1. CaAl9ZrO15(BO3) (P63/m), (11-20) surface, ending in half a plane of Ca2Zr2B2 over O, from the bulk band edges: HSE06 E_vac − E_VBM 7.33 eV
2. (100)-oriented ordered SrS0.2Se0.8 surface (I4/mmm), 6.5 Å thick film: HISS E_vac − E_VBM 4.40 eV
3. (11-20)-oriented Na2AgAuTe2 surface (P-6m2), 7.0 Å thick film: r2SCAN E_vac − E_VBM 5.21 eV
4. (100)-oriented K2BeF4 surface (Pnma), top layer KF, then K, from the bulk band edges: r2SCAN E_vac − E_VBM 7.87 eV
5. SrZn2F6 (P-31m), (10-11) surface, ending in F over F and Zn, from the bulk band edges: HSE06 E_vac − E_VBM 9.49 eV
6. (110)-oriented GdMoN3 surface (C2/c): r2SCAN E_vac − E_VBM 5.28 eV
7. (10-11)-oriented Cr2UO6 surface (P-31m): r2SCAN E_vac − E_VBM 5.32 eV
8. AgAuCl4 (C2/c), (112) surface, ending in Cl over Cl, from the bulk band edges: r2SCAN+rVV10 E_vac − E_VBM 7.00 eV
9. (11-1)-oriented beta-TaON surface (P2_1/c), top layer O, then N, from the bulk band edges: r2SCAN E_vac − E_VBM 6.79 eV
10. (111)-oriented orthorhombic ZnAs surface: r2SCAN+rVV10 E_vac − E_VBM 4.59 eV
11. (001)-oriented C14H10AgN5O3S2 surface (P2/c), top layer O, then AgNO, from the bulk band edges: HSE06 E_vac − E_VBM 7.42 eV
12. (105)-oriented Ag3InGa2Se6 surface (I-4), top layer Se, then Ga and Se, from the bulk band edges: r2SCAN+rVV10 E_vac − E_VBM 5.67 eV